Calculated properties

- Pd2RuEr6 [P-62m]: r²SCAN cell volume per atom 23.7 Å3/atom